Within AMSET without the carriers' screening of phonons (r²SCAN's bands fitted to HSE06's, with spin-orbit coupling), Hg1 S1 in C2/c (temperature: 900, bands: hse06, carriers: electrons, doping: 19) is found to have an AMSET thermopower at n = 10¹⁹ cm⁻³ and T = 900 K of -412 uV/K, an n-type PF_max at 900 K calculated with AMSET of 11.6 μW/(cm K²), an AMSET-calculated best-axis power factor (PF) at 900 K, maximized over electron concentration of 17.6 μW/(cm K²), an n-type power factor anisotropy at 900 K (AMSET, best-axis peak over worst-axis value at the same doping) of 2.7 and a zT_max (n-type, 900 K, assumed κ<sub>lat</sub>) of 0.57.